Calculated properties

Mn2AtBr3 in P-3m1 was studied in HSE06, where its largest magnitude of the magnetisation integrated over one Mn-centred atomic sphere equals 4.59 μB.

Ag2F3 in C2/c was studied in HSE06, where its largest magnitude of the magnetisation integrated over one Ag-centred atomic sphere equals 0.59 μB and its largest magnitude of the magnetisation integrated over one F-centred atomic sphere equals 0.10 μB.

Within HSE06, Na4UMo4O16 in I4_1/a, No. 88 is found to have a largest magnitude of the magnetisation integrated over one U-centred atomic sphere of 1.72 μB.

Within HSE06, Cs2PbFeCl6 in Immm, No. 71 is found to have a largest magnitude of the magnetisation integrated over one Fe-centred atomic sphere of 3.60 μB.

Within HSE06, CrSiF6·4H2O in P2_1/c, No. 14 is found to have a largest magnitude of the magnetisation integrated over one Cr-centred atomic sphere of 3.19 μB.

TiVO4 in C222_1, No. 20 was studied in HSE06, where its largest magnitude of the magnetisation integrated over one V-centred atomic sphere equals 0.80 μB.

Within HSE06, SrPbMnCl6 in P-31c is found to have a largest magnitude of the magnetisation integrated over one Mn-centred atomic sphere of 4.50 μB.

Within HSE06, Cs2LiCoO4 in Fddd, No. 70 is found to have a largest magnitude of the magnetisation integrated over one Co-centred atomic sphere of 2.39 μB and a largest magnitude of the magnetisation integrated over one O-centred atomic sphere of 0.30 μB.

CeAmV2O8 in I-4m2, No. 119 was studied in HSE06, where its largest magnitude of the magnetisation integrated over one Am-centred atomic sphere equals 5.49 μB and its largest magnitude of the magnetisation integrated over one Ce-centred atomic sphere equals 0.94 μB.

Mn2InTaO6 in R3 was studied in HSE06, where its largest magnitude of the magnetisation integrated over one Mn-centred atomic sphere equals 4.22 μB.

Within HSE06, Sr4LaCo5O15 in C2, No. 5 is found to have a largest magnitude of the magnetisation integrated over one Co-centred atomic sphere of 2.70 μB and a largest magnitude of the magnetisation integrated over one O-centred atomic sphere of 0.20 μB.

Within HSE06, Ba2MgTaO6 in Fm-3m is found to have a largest magnitude of the magnetisation integrated over one O-centred atomic sphere of 0.18 μB.